Simulation summary

According to r2SCAN+U, ZnV<sub>2</sub>O<sub>6</sub> (space group No. 5) has a net magnetization of 0.00 Bohr magnetons per atom.